Simulation summary

Compound; Space group; Functional; Result
Ta-Mo-Zn-Ga compound Ta2MoZnGa; Pmc21, orthorhombic; SG4; "unit cell volume 156.0 Å³; number of atoms in the cell 10"
Mg-Sn-Bi compound MgSnBi2; R3m, rhombohedral; DFT (PBE); unit cell volume (hexagonal axes, 12 atoms) 461.5 Å³